Computed values

Formula; Space group; Method; Remark; Result
Zn₄BeSe₂Te₃; R3m, No. 160; rMS-RPBEl; -; CBM effective mass 0.13 m_e
Al₂PtCaSi; I4mm, No. 107; DFT-r2SCAN; metallic, and in good metals electrons carry most of the heat; "K/G 1.85; longitudinal elastic wave velocity (vl) 5.51 km s⁻¹; speed of sound (transverse waves) 3.09 km s⁻¹; average sound velocity 3.44 km s⁻¹; characteristic Debye temperature Θ 387 K; minimum lattice thermal conductivity κ_min 0.93 W/m-K"